Simulation summary

At the DFT (PBEsol) level, AlHfTaO6 [P42nm] shows a unit cell volume (18 atoms) of 198.0 Å³ and a volume per atom of 11.00 Å³.
At the PET-OMat-S+D3(BJ) (machine-learned potential) level, InAl2NAs2 [I-4m2, no. 119] shows a unit cell volume (12 atoms) of 228.4 Å³.
According to HSE06 hybrid DFT, L12 yttrium trialuminide has a unit cell volume (Z = 1) of 76.33 Å³ and a volume per atom of 19.08 Å³.
According to DFT (PBEsol), Co3AgAl4 [P4/mmm] has a volume of the conventional unit cell of 99.38 Å³, a number of atoms in the cell of 8 and a volume per atom of 12.42 Å³.
At the DFT (PBEsol) level, MnB2 (manganese diboride) [P6/mmm, no. 191] (remark: not the ground state) shows a unit-cell volume (3 atoms) of 22.01 Å³ and a volume per atom of 7.337 Å³.
At the rev-vdW-DF2 level, Zn2Al2S2Se3 [P-3m1, no. 164] shows a cell volume of 192.4 Å³ and a number of atoms in the cell of 9.
According to r²SCAN+rVV10, Mo2Ti2S3Te5 [P3m1, no. 156] has a unit-cell volume (12 atoms) of 280.5 Å³.
At the MACE-MPA-0 (machine-learned potential) level, Ni2Co21B6 [Fm-3m, no. 225] shows a unit cell volume (116 atoms) of 1135 Å³.
According to r2SCAN meta-GGA, NaScGe2O6 [C2/c, no. 15] has a cell volume (Z = 4) of 496.8 Å³.
At the r²SCAN+rVV10 level, NaGeBr3 [R-3, no. 148] shows a cell volume V (hexagonal axes, Z = 6) of 912.0 Å³ and a volume per atom of 30.40 Å³.
At the HSE06 hybrid DFT level, MnCo5 [P-62m, no. 189] (remark: doubtful: it relaxed to a cell whose proportions differ from the given one's by over 8%) shows a conventional cell volume (Z = 1) of 76.00 Å³ and a volume per atom of 12.67 Å³.
At the EAM (force field) level, ZrFeNi4 [F-43m, no. 216] shows a unit-cell volume (Z = 4) of 293.2 Å³.